First-principles data

When Co1 Ir2 Mo1 (Amm2) is calculated with HSE06 (remark: other calculations of this phase find no net moment), the total magnetic moment is 1.67 μB per formula unit.

We ran rSCAN on Al1 Cu3 Ni2 (Pm) (remark: another spin order may be lower) and found that its total magnetic moment is 0.83 μB per formula unit.

When B1 Hf4 N2 (Cmcm) is calculated with r²SCAN, the total magnetic moment is 0.00 μB per formula unit.

We ran r²SCAN on B4 Fe2 Mo1 (Immm) (remark: other calculations of this phase find no net moment) and found that its total magnetic moment is 2.03 μB per formula unit.

When Ga1 N6 P3 (P1) is calculated with r²SCAN, the total magnetic moment is 0.00 μB per formula unit.

When Ba2 Cu2 Se3 (P1) is calculated with r²SCAN, the total magnetic moment is 0.00 μB per formula unit.

We ran r²SCAN on Cu4 Si4 Ti3 (Immm) and found that its total magnetic moment is 1.31 μB per formula unit.

We ran GGA-PBE on V2O5 (I41) and found that its total magnetic moment is 0.00 μB per formula unit.

We ran r²SCAN on AcSnRuO6 (P-31c) and found that its total magnetic moment is 0.00 μB per formula unit.

When CeSi (Pnma) is calculated with r²SCAN, the total magnetic moment is 1.5 μB per formula unit.

We ran r²SCAN on Ni1 P3 Si4 (Pmn21) and found that its total magnetic moment is 0.00 μB per formula unit.

We ran GGA-PBEsol on Co1 Cu4 Ni3 (Fmm2) (remark: another spin order may be lower) and found that its total magnetic moment is 2.79 μB per formula unit.

When H6 Mn1 Rb1 Zn1 (P-6m2) is calculated with r²SCAN, the total magnetic moment is 0.00 μB per formula unit.

When Na5 O4 Rh1 (C2/m) is calculated with r²SCAN, the total magnetic moment is 0.00 μB per formula unit.

When B4 Ru2 Ta1 V3 (Amm2) is calculated with r²SCAN, the total magnetic moment is 1.91 μB per formula unit.

When Fe16 Ni5 O32 Zn3 (P1) is calculated with r²SCAN+U, the total magnetic moment is 40.00 μB per formula unit.

When Fe1 Ni4 Pt4 (I4/mmm) is calculated with GGA-PBEsol, the total magnetic moment is 6.83 μB per formula unit.

When trigonal hafnium molybdate (P-31c) is calculated with r²SCAN, the total magnetic moment is 0.00 μB per formula unit.

When rhabdophane-type neodymium phosphate is calculated with r²SCAN (remark: 4f moments left out), the total magnetic moment is 0.00 μB per formula unit.

When Gd3NbO7 (Cmcm) is calculated with r²SCAN, the total magnetic moment is 0.00 μB per formula unit.

When B1 Ga1 Hg1 S4 (I-4) is calculated with r²SCAN+rVV10, the total magnetic moment is 0.00 μB per formula unit.

We ran r²SCAN on HfTi3N4 (Cmmm) and found that its total magnetic moment is 0.00 μB per formula unit.

When O7 Sn2 W1 (Pmma) is calculated with r²SCAN+rVV10, the total magnetic moment is 0.00 μB per formula unit.

We ran r²SCAN+rVV10 on C24H20Mn3N10O10 (P-1) and found that its total magnetic moment is 5.00 μB per formula unit.